## La6ScTe8 (space group R-3)
r²SCAN+rVV10 results
energy above hull: 86 meV/atom
cohesive energy: 5.02 eV/atom
states at Fermi level: 0.40 per eV per atom
unenhanced Sommerfeld coefficient: 14.2 mJ/(mol K²)
density: 6.35 g/cm³
formation energy with spin-orbit coupling: -1.702 eV/atom

## InNi4 (space group I4/m)
DFT (r2SCAN) results
energy above hull: 86 meV/atom
cohesive energy: 4.21 eV/atom
states at Fermi level: 1.00 per eV per atom
unenhanced Sommerfeld coefficient: 11.75 mJ/(mol K²)
density: 9.47 g/cm³

## Ga2Ni2Zr (space group P4/nmm)
DFT (r2SCAN) results
energy above hull: 89 meV/atom
cohesive energy: 4.63 eV/atom
states at Fermi level: 0.59 per eV per atom
unenhanced Sommerfeld coefficient: 6.90 mJ/(mol K²)
density: 7.85 g/cm³

## CaFe3Na4O16P4 (space group P2_1/c)
a learned potential, harmonic, on a structure that the potential relaxed and DFT didn't results
ratio of the lowest phonon gap's upper edge to its lower (1 if there is no gap) by a learned potential: 1.17
zero-point energy by a learned potential: 81.5 meV per atom
vibrational entropy at 298 K by a learned potential: 524 J/(mol K)

## skutterudite iridium triarsenide (IrAs3)
DFT (r2SCAN) results
vibrational entropy (50 K): 6.8 J/(mol K)
vibrational entropy (100 K): 30.8 J/(mol K)
vibrational entropy (200 K): 79.2 J/(mol K)
vibrational entropy (298 K): 114.4 J/(mol K)
vibrational entropy (600 K): 180.8 J/(mol K)
vibrational entropy (1000 K): 231.2 J/(mol K)

## AlHf4Ru (space group I422)
PBEsol+DMFT results
electronic heat capacity coefficient γ: 14.160 mJ/(mol K²)

## Sr2MgAg3Ge4 (space group P-4m2)
DFT (r2SCAN) results
energy above hull: 81 meV/atom
cohesive energy: 3.28 eV/atom
states at Fermi level: 0.37 per eV per atom
unenhanced Sommerfeld coefficient: 8.8 mJ/(mol K²)
density: 6.12 g/cm³

## FePt2Rh5 (space group I4/mmm)
DFT (r2SCAN) results
energy above hull: 53 meV/atom
cohesive energy: 5.49 eV/atom
states at Fermi level: 1.07 per eV per atom
unenhanced Sommerfeld coefficient: 20.24 mJ/(mol K²)
density: 14.24 g/cm³
formation energy with spin-orbit coupling: -0.086 eV/atom